First-principles data

When Fm-3m Cu(110) on Cmce BaSiN2(010) is calculated with r2SCAN+rVV10 with HSE06 band edges (remark: this method failed a lab check: a barrier's change between two metals on one substrate), the Schottky barrier Φ$_n$ is 3.66 eV and the Schottky barrier Φ$_p$ is 0.477 eV.